Calculated properties

lutetium tantalate (I41/a), lutetium interstitial (Lu_i), growth conditions most conducive to defect formation by r2SCAN with HSE06 band edges → formation energy with Fermi level in mid gap 2.93 eV
macedonite (lead titanate), lead on the titanium site (Pb_Ti), growth conditions most conducive to defect formation by r2SCAN with HSE06 band edges (remark: further charges may be stable) → formation energy with Fermi level in mid gap 1.14 eV
BiGaTeO6 (P312), Si on Ga's site, in the growth that favours it most by r2SCAN with HSE06 band edges → formation energy with Fermi level in mid gap 0.96 eV
huntite-type neodymium gallium borate, neodymium on the gallium site (Nd_Ga), growth conditions most conducive to defect formation by r2SCAN with HSE06 band edges → formation energy with Fermi level in mid gap 2.32 eV
diamond-cubic germanium (Fd-3m), sodium at an interstitial site (Na_i), growth conditions most conducive to defect formation by r2SCAN with HSE06 band edges → formation energy with Fermi level in mid gap 1.48 eV
ordered Mg0.5Cd0.5Te0.75Se0.25 (C2), selenium monovacancy (V_Se), growth conditions most conducive to defect formation by r2SCAN+rVV10 with HSE06 band edges → formation energy with Fermi level in mid gap 1.64 eV
CsCuS4 (P212121), copper monovacancy (V_Cu), growth conditions most conducive to defect formation by r2SCAN+rVV10 with HSE06 band edges (remark: From another starting structure this defect rearranged the whole cell, so a lower form exists, its energies are upper limits, and its levels may be wrong) → formation energy with Fermi level in mid gap 0.08 eV
Cu2HgO4 (I41/a), nitrogen on the oxygen site (N_O), at the chemical potentials of the host's decomposition phases by r2SCAN with HSE06 band edges → formation energy with Fermi level in mid gap 4.52 eV
half-Heusler zirconium nickel tin, indium on the tin site (In_Sn), growth conditions most conducive to defect formation by r2SCAN with HSE06 band edges → formation energy with Fermi level in mid gap 0.28 eV
B3 beryllium sulfide, sulfur monovacancy (V_S), growth conditions most conducive to defect formation by r2SCAN with HSE06 band edges → formation energy with Fermi level in mid gap 2.61 eV
calcium scandate (Fd-3m), calcium on the scandium site (Ca_Sc), growth conditions most conducive to defect formation by r2SCAN with HSE06 band edges (remark: further charges may be stable) → formation energy with Fermi level in mid gap 0.05 eV
CuGaSSe (I212121), gallium monovacancy (V_Ga), growth conditions most conducive to defect formation by r2SCAN with HSE06 band edges (remark: further charges may be stable) → formation energy with Fermi level in mid gap 1.68 eV
AlIn2Sb3 (I-4m2), antimony on the aluminum site (Sb_Al), growth conditions most conducive to defect formation by r2SCAN+rVV10 with HSE06 band edges → formation energy with Fermi level in mid gap 1.24 eV
Li5O4Tl (P42/nmc), lithium monovacancy (V_Li), Wyckoff position 4d (0.25, 0.25, 0.15), growth conditions most favorable for the defect by r2SCAN with HSE06 band edges (remark: further charges may be stable) → formation energy with Fermi level in mid gap 1.09 eV
AgAsIn2S2 (I-4m2), magnesium on the indium site (Mg_In), growth conditions most conducive to defect formation by r2SCAN+rVV10 with HSE06 band edges → formation energy with Fermi level in mid gap 1.35 eV
Ba5SrO6 (C2/m), Tm on Sr's site, in the growth that favours it most by r2SCAN with HSE06 band edges (remark: further charges may be stable) → formation energy with Fermi level in mid gap -1.29 eV
CdBe2Se3 (Fdd2), Se on Cd's site, in the growth that favours it most by r2SCAN with HSE06 band edges (remark: further charges may be stable) → formation energy with Fermi level in mid gap 1.62 eV
BaLa2ZnS5 (I4/mcm), K on Ba's site, in the growth that favours it most by r2SCAN with HSE06 band edges (remark: further charges may be stable) → formation energy with Fermi level in mid gap 0.27 eV
AlSe3Si (P-31m), fluorine on the selenium site (F_Se), growth conditions most conducive to defect formation by r2SCAN+rVV10 with HSE06 band edges (remark: further charges may be stable) → formation energy with Fermi level in mid gap 1.72 eV
In2AlAs3 (I-4m2), Er on In's site, in the growth that favours it most by r2SCAN+rVV10 with HSE06 band edges → formation energy with Fermi level in mid gap 1.76 eV
GeInTe3 (P-31m), antimony on the tellurium site (Sb_Te), growth conditions most conducive to defect formation by r2SCAN+rVV10 with HSE06 band edges (remark: further charges may be stable) → formation energy with Fermi level in mid gap 0.97 eV
skutterudite Ge3Rh2Se3, chlorine on the selenium site (Cl_Se), 18f position, fractional coordinates 0.02, 0.19, 0.33, synthesis conditions most favouring the defect by r2SCAN with HSE06 band edges → formation energy with Fermi level in mid gap 1.22 eV
sillimanite (Al2O5Si), phosphorus on the silicon site (P_Si), growth conditions most conducive to defect formation by r2SCAN with HSE06 band edges → formation energy with Fermi level in mid gap 0.34 eV
cerussite (lead carbonate) (Pnma), oxygen monovacancy (V_O), 8d site (0.09, 0.04, 0.82), growth conditions most favorable to the defect by r2SCAN with HSE06 band edges (remark: further charges may be stable) → formation energy with Fermi level in mid gap 1.59 eV
silicon diselenide (I4/mcm), oxygen on the selenium site (O_Se), growth conditions most conducive to defect formation by r2SCAN+rVV10 with HSE06 band edges → formation energy with Fermi level in mid gap 1.06 eV
brownmillerite In2O5Sr2 (Ima2), lanthanum on the strontium site (La_Sr), growth conditions most conducive to defect formation by r2SCAN with HSE06 band edges → formation energy with Fermi level in mid gap -0.66 eV
HfSe3 (P21/m), I on Se's site, site 2e at 0.74 0.25 0.45, in the growth that favours it most by r2SCAN+rVV10 with HSE06 band edges (remark: further charges may be stable) → formation energy with Fermi level in mid gap 1.89 eV
B6Ba7O18Zr (R-3), cobalt on the zirconium site (Co_Zr), growth conditions most conducive to defect formation by r2SCAN with HSE06 band edges → formation energy with Fermi level in mid gap -0.61 eV
scandium tellurate (P42/mnm), zirconium on the scandium site (Zr_Sc), growth conditions most conducive to defect formation by r2SCAN with HSE06 band edges (remark: further charges may be stable) → formation energy with Fermi level in mid gap 0.29 eV
MoN3Sr (P1), oxygen on the nitrogen site (O_N), 1a site at x = 0.06, y = 0.11, z = 0.42, in equilibrium with the competing phases the host would decompose into by r2SCAN with HSE06 band edges (remark: further charges may be stable) → formation energy with Fermi level in mid gap -0.30 eV
Bi6O12Te (R-3), tellurium interstitial (Te_i), growth conditions most conducive to defect formation by r2SCAN+rVV10 with HSE06 band edges (remark: further charges may be stable) → formation energy with Fermi level in mid gap 4.29 eV
rubidium tungstate (C2/m), chlorine on the oxygen site (Cl_O), 8j site at (0.14, 0.27, 0.08), most favorable growth conditions for the defect by r2SCAN with HSE06 band edges (remark: further charges may be stable) → formation energy with Fermi level in mid gap 1.78 eV